Calculated properties

Crystal	Space group	Functional	Unit cell volume [Å³]	Number of formula units Z
C10H20F2N2O2Si2	P2_1/c	r2SCAN+rVV10	683.2	2